Computed values

Formula & Space group & Functional & Cell volume (Z = 1) [Å³] \\
\hline
NaAg₂PoF & #123 & PET-MAD-S 1.6 (machine-learned potential) & 103.9 \\